First-principles data

Cs2RhBr2F4 [I4/mmm] | r2SCAN+rVV10 | ΔE_hull 34 meV atom⁻¹ | cohesive energy per atom 3.59 eV per atom | density ρ 4.78 g/cm3
Na2Y2O(BO3)2 [P21/c] | DFT-r2SCAN | ΔE_hull 0.0 meV atom⁻¹ | cohesive energy per atom 6.31 eV per atom | density ρ 3.99 g/cm3
Li2CoMn(PO4)2 [P21/m] | r2SCAN+U | ΔE_hull 2 meV atom⁻¹ | density ρ 3.61 g/cm3
P2S7 [P-1] | r2SCAN+rVV10 | ΔE_hull 0.0 meV atom⁻¹ | cohesive energy per atom 3.36 eV per atom | density ρ 2.22 g/cm3
Zn2Fe3VO8 [C2/m] | r2SCAN+U | ΔE_hull 0.0 meV atom⁻¹ | density ρ 5.28 g/cm3
Cs2KVI6 [C2/m] | r2SCAN+U+rVV10 | ΔE_hull 41 meV atom⁻¹ | density ρ 4.24 g/cm3 | formation energy with SOC -1.261 eV per atom
RbK2GdV2O8 [P-3m1] | DFT-r2SCAN | ΔE_hull 2 meV atom⁻¹ | cohesive energy per atom 5.53 eV per atom | density ρ 3.86 g/cm3
Cs3WH8 [I-42m] | DFT-r2SCAN | ΔE_hull 0.0 meV atom⁻¹ | cohesive energy per atom 2.65 eV per atom | density ρ 4.66 g/cm3 | formation energy with SOC -0.250 eV per atom
CuPdP2O7 [C2] | r2SCAN+U | ΔE_hull 36 meV atom⁻¹ | density ρ 4.34 g/cm3
CuOsF7 [Imma] | DFT-r2SCAN | ΔE_hull 6 meV atom⁻¹ | cohesive energy per atom 3.95 eV per atom | density ρ 4.73 g/cm3 | formation energy with SOC -1.934 eV per atom
LiYSe2 [R-3m] | DFT-r2SCAN | ΔE_hull 0.0 meV atom⁻¹ | cohesive energy per atom 4.65 eV per atom | density ρ 4.54 g/cm3
MgNiSnO(PO4)2 [Pnma] | r2SCAN+U | ΔE_hull 73 meV atom⁻¹ | density ρ 3.96 g/cm3 | formation energy with SOC -2.299 eV per atom